## monoclinic PdAuBi4 (P21/c)
OFR2 results
average DOS within approximately ±0.4 eV of the Fermi level: 0.476 states/eV per atom

## monoclinic BaCa2Al (P21/m)
hybrid DFT (HSE06) results
average DOS within approximately ±0.4 eV of the Fermi level: 0.710 states/eV per atom

## tetragonal CuAlO2 (I-42d)
DFT (r2SCAN) results
average DOS within approximately ±0.4 eV of the Fermi level: 0.593 states/eV per atom
frequency of the highest optical mode at Γ in the computed cell: 800.6 cm-1

## monoclinic AsS (C2/m)
DFT-LDA results
average DOS within approximately ±0.4 eV of the Fermi level: 0.146 states/eV per atom

## monoclinic Ti5NbNi6Ag3 (Cm), long dopant–dopant distance
hybrid DFT (HSE06) results
average DOS within approximately ±0.4 eV of the Fermi level: 0.565 states/eV per atom

## cubic LiTcF6 (Fm-3m), V_Li^0 center, 32-atom host supercell
r²SCAN+rVV10 results
average DOS within approximately ±0.4 eV of the Fermi level: 0.996 states/eV per atom

## cubic HfMoFe4 (F-43m)
hybrid DFT (HSE06) results
average DOS within approximately ±0.4 eV of the Fermi level: 0.448 states/eV per atom
DOS spin polarization near EF: 52.56 %
max. atomic spin moment ms: 2.919 μB

## orthorhombic Li2MgIr3Ni3Ga3 (Imm2)
BEEF-vdW results
average DOS within approximately ±0.4 eV of the Fermi level: 0.333 states/eV per atom
excess enthalpy over a mechanical mixture of F-43m MgIrNiGa and F-43m LiIrNiGa: -5.770 meV atom⁻¹

## orthorhombic Hf2ZrRh6Ga3 (Immm)
DFT (PBEsol) results
average DOS within approximately ±0.4 eV of the Fermi level: 0.298 states/eV per atom
arithmetic mean of the Voigt and Reuss shear moduli: 79.65 GPa
Young's modulus (Voigt–Reuss–Hill average): 211.7 GPa
frequency of the highest optical mode at Γ in the computed cell: 225.3 cm-1
excess enthalpy over a mechanical mixture of I4/mmm HfRh2Ga and I4/mmm ZrRh2Ga: -0.142 meV atom⁻¹
Poisson's ratio νH in the Hill approximation: 0.329

## monoclinic NbMo3S3Se5 (Cm), V_Mo^0 center (next to 2 S and 4 Se), 24-atom host supercell
hybrid DFT (HSE06) results
average DOS within approximately ±0.4 eV of the Fermi level: 0.313 states/eV per atom

## trigonal Zr3S2Te4 (P3m1), Nb_Zr center (site 2 of 3), 1 out of 12
rev-vdW-DF2 results
remark: doubtful
average DOS within approximately ±0.4 eV of the Fermi level: 0.355 states/eV per atom

## orthorhombic Ti2Ag (Cmmm)
optB86b-vdW results
average DOS within approximately ±0.4 eV of the Fermi level: 1.533 states/eV per atom
DOS spin polarization near EF: 4.08 %
max. atomic spin moment ms: 0.384 μB